Calculated properties

When Co$_{2}$Na$_{3}$SbO$_{6}$ (space group C2/m, no. 12) (absolute temperature 600 K) is calculated with r2SCAN+U, the phonon thermal conductivity (κ$_{ph}$) is 3.6 W/m·K, the κ$_{L}$ (isotopically pure) is 3.6 W/m·K, the polycrystalline lattice thermal conductivity (100 nm grain size) is 3.0 W/m·K, the lattice thermal diffusivity (D$_{lat}$) is 1.0 mm²/s, the isochoric heat capacity Cv is 3.53 MJ/(m³ K) and the heat-capacity-weighted phonon–phonon linewidth in per cent of frequency is 4.6.